Calculations on VPd3Pt2 in Cmmm with r2SCAN yield a V-projected spin moment magnitude from a calculation with spin-orbit coupling of 1.47 μ_B and a total spin magnetization with SOC of 1.35 μB per formula unit.
Calculations on P63/mmc RhTe(10-10) on Pmc21 ScAlN2(110) [wurtzite (10-10)] with r2SCAN+rVV10 with HSE06 band edges (remark: this method failed a lab check: a barrier's change between two metals on one substrate) yield an E$_c$ − E$_F$ at the interface of 2.46 eV and an E$_F$ − E$_v$ at the interface of 1.75 eV.
With r2SCAN, we obtain for Na2FeSe2 in Ibam an electric field gradient V$_{zz}$ at Se of -6.20 ×10²¹ V/m² and an electric field gradient asymmetry η at the selenium nucleus of 0.51.
Calculations on MgPd$_5$Al$_2$ in I4/mmm with r2SCAN yield an E$_{form}$ of -0.80 eV atom⁻¹.
With r2SCAN, we obtain for Eu$_3$ReO$_6$ in P2$_1$/c a product of resistivity and electron mean free path along the least favourable axis of 92.8 ×10⁻¹⁶ Ω m² and a current spin polarization of 100 %.
Calculations on Li$_2$WF$_6$ in P$\bar{3}$1m (P$\bar{3}$1m configuration, 33% heteroatomic pairs) with r2SCAN yield an energy relative to the P$\bar{3}$1m ordering with 67% unlike pairs of 505.2 meV/atom.
With r2SCAN+U, we obtain for strontium cobalt vanadate in I4$_1$cd an electric field gradient V$_{zz}$ at Sr of 2.40 ×10²¹ V/m², an electric field gradient asymmetry η at the strontium nucleus of 0.66, a magnitude of the Sr quadrupole coupling constant of 17.7 MHz, a max. NQR freq. (Sr) of 2.85 MHz, an electric field gradient V$_{zz}$ at Co of 10.2 ×10²¹ V/m² and an electric field gradient asymmetry η at the cobalt nucleus of 0.17.
With r2SCAN, we obtain for ZrPtGe in Pnma a B$_0$ of 182 GPa.
With r2SCAN+rVV10, we obtain for Mg$_2$In$_2$S$_5$ in P$\bar{3}$m1 a volume per atom of 22.2 Å³/atom.
Calculations on K2GeTe3O12 in R-3m with r2SCAN yield a conduction-band effective mass parallel to the ab plane of 0.32 m0 and a m$_e$* along c of 0.28 m0.
With rev-vdW-DF2, we obtain for LaZrN$_2$ in R$\bar{3}$m a volume per atom of 14.5 Å³/atom.
Calculations on AuAsSe$_4$ in C2/c with r2SCAN yield a volume per atom of 28.1 Å³/atom.